- C3Hf5SiTa in P3m1, No. 156: MACE-MPA-0 (machine-learned potential) cell volume (Z = 1) 159.8 Å³
- Cd-Hf-Pd compound CdHfPd2 in Fm-3m, No. 225: DFT (LDA) conventional cell volume (16 atoms) 263.1 Å³